Simulation summary

MACE-MPA-0 (machine-learned potential) run on GaAl4BP6 in Cm finished: lowest q = 0 optical phonon frequency ν_opt (minus sign if imaginary) = 83.99 cm^-1
DFT (PBEsol) run on AgInTe2 in I-42m, No. 121, -1% biaxial strain in the (110) plane finished: lowest q = 0 optical phonon frequency ν_opt (minus sign if imaginary) = 22.77 cm^-1
HSEsol run on CdMgSe2 in P4/mmm, No. 123 finished: lowest q = 0 optical phonon frequency ν_opt (minus sign if imaginary) = 53.33 cm^-1
SevenNet-0 (machine-learned potential) run on ZrHf2Al4 in I4/mmm finished: lowest q = 0 optical phonon frequency ν_opt (minus sign if imaginary) = 31.97 cm^-1